First-principles data

With r2SCAN meta-GGA, we obtain for C15 PuIr2 a magnetic moment of 0.00 μB/formula unit.
Calculations on Ra1 Si1 in Cmcm with r2SCAN meta-GGA yield a magnetic moment of 0.00 μB/formula unit.
With r2SCAN meta-GGA, we obtain for Ca1 O3 Zr1 in Cmcm a magnetic moment of 0.00 μB/formula unit.
Calculations on Cr1 Cu1 F7 Sr1 in C2/c with HSE06 hybrid DFT yield a magnetic moment of 0.00 μB/formula unit.